Simulation summary

* Al6P2As3Sb (space group Pmm2): GFN1-xTB (tight binding) unit-cell volume 263.7 Å³, number of atoms in the cell 12
* MgNb2Rh3 (space group P4/mmm): PET-OMAD-S (machine-learned potential) cell volume (Z = 1) 91.22 Å³
* SrGa2Si2 (space group P-3m1): GGA-PBEsol cell volume (Z = 1) 110.9 Å³
* GeSn11 (space group P31m): GFN1-xTB (tight binding) unit cell volume 398.9 Å³, number of formula units Z 1
* KAl(CN2)2 (space group Pnma): r2SCAN+rVV10 unit cell volume 504.6 Å³, number of formula units Z 4
* Ti6Cr7 (space group R-3m): GGA-PBEsol volume of the conventional unit cell (hexagonal axes, Z = 3) 527.7 Å³
* YGa3N4 (space group Pm-3m): GGA-PBEsol unit cell volume (8 atoms) 88.55 Å³, volume per atom 11.07 Å³
* Sr3Ag2Zn2P4 (space group P-3m1): HSE unit cell volume (11 atoms) 246.7 Å³
* Ir2SnPb (space group Amm2): GGA-PBEsol unit cell volume (8 atoms) 158.9 Å³
* NaLiZnTe2 (space group P3m1): GGA-PBEsol unit cell volume (Z = 1) 127.8 Å³
* lanthanum diselenide (LaSe2) (space group P21/c): r²SCAN volume of the unit cell (Z = 4) 316.5 Å³
* TaCu4Zn5 (space group P4/mmm): r²SCAN volume of the conventional unit cell 130.9 Å³, number of atoms in the cell 10, volume per atom 13.09 Å³
* Tl31Bi(P2O7)8 (space group Cm): r²SCAN unit cell volume (Z = 2) 3621 Å³
* V4PbSiN2 (space group P2/m): r²SCAN volume of the conventional unit cell 101.8 Å³, number of atoms in the cell 8
* VFeP8 (space group C2/c): GGA-PBE volume of the conventional unit cell (40 atoms) 618.0 Å³
* La4Nd2O9 (space group P-3m1): r²SCAN cell volume V (15 atoms) 241.6 Å³
* Sc3BiSe4Te2 (space group Cm): r2SCAN+rVV10 conventional cell volume (Z = 2) 545.3 Å³
* Tl2TiO3 (space group Pnma): r2SCAN+rVV10 volume of the conventional unit cell (Z = 4) 446.9 Å³, volume per atom 18.62 Å³
* AgTaSb2Te6 (space group P-3m1): r2SCAN+rVV10 unit cell volume 297.9 Å³, number of atoms in the cell 10
* Pa2GaSb3 (space group P-4m2): r2SCAN+rVV10 unit cell volume 154.6 Å³, number of formula units Z 1, volume per atom 25.76 Å³
* Ba6IrAg (space group P-31c): r²SCAN unit-cell volume (16 atoms) 829.4 Å³, volume per atom 51.84 Å³
* Tl2Hg3Se4 (space group C2/c): r2SCAN+rVV10 cell volume 1006 Å³, number of atoms in the cell 36
* BaLaMnF7 (space group P-1): r2SCAN+U unit-cell volume (Z = 2) 304.4 Å³, volume per atom 15.22 Å³
* ordered Sn0.5Ge0.5S (space group Cm): DFT-LDA unit cell volume (8 atoms) 165.6 Å³
* K5PtAgO2 (space group P4/mmm): r²SCAN unit cell volume (Z = 1) 260.7 Å³
* Au3In2 (space group Fddd): SevenNet-l3i5 (machine-learned potential) volume of the unit cell (Z = 8) 882.5 Å³
* Fr3CuAg2As2 (space group C2/m): PET-MAD-S 1.6 (machine-learned potential) volume of the conventional unit cell (Z = 2) 539.4 Å³
* Ho3Si3O10F (space group P21/c): r²SCAN unit cell volume (68 atoms) 828.9 Å³
* YTiAl (space group I4/mmm): r²SCAN unit cell volume 273.4 Å³, number of atoms in the cell 12
* Cd3Zn2SeTe4 (space group I-4m2): HSE volume of the conventional unit cell 627.7 Å³, number of formula units Z 2
* HfSiO4 (space group F-43m): PW91 unit cell volume (Z = 4) 567.9 Å³
* MoIr (space group P4/mmm): SCAN unit cell volume 28.80 Å³, number of atoms in the cell 2, volume per atom 14.40 Å³